DFT results

- trigonal Pd25Ge9 (P-3, trigonal), absolute temperature 300 K: r2SCAN meta-GGA (remark: metallic, and in good metals electrons carry most of the heat; the lattice part leaves out scattering by electrons, so may be too high) lattice thermal conductivity 0.78 W/(m K), isotopically pure lattice thermal conductivity 0.78 W/(m K), lattice thermal conductivity in 100 nm grains 0.76 W/(m K), lattice thermal diffusivity 0.29 mm²/s, isochoric heat capacity 2.67 MJ/(m³ K), heat capacity weighted anharmonic linewidth percent of frequency 7.0
- Ba2InAlTe5 (Cmc21): r2SCAN+rVV10 elastic constant (C11) 73.8 GPa, elastic constant (C12) 22.0 GPa, elastic constant (C13) 25.5 GPa, elastic constant (C22) 40.0 GPa, elastic constant (C23) 22.4 GPa, elastic constant (C33) 51.8 GPa
- 2D heterostructure ZrSe3/WTeS: r2SCAN+rVV10 binding energy 17.3 meV/Å², spacing 3.42 Å, interface dipole -0.0407 eV
- rhombohedral Mg2InN (R-3m, rhombohedral), neutral missing magnesium atom, supercell of 28 atoms: HSE06 hybrid DFT (remark: doubtful) density of states within about 0.4 eV of the Fermi level 0.202 states/eV per atom